First-principles data

r²SCAN+rVV10 run on triclinic C18H18Cu3N18Na2O6 (space group P-1) finished: magnetization = 0.050 T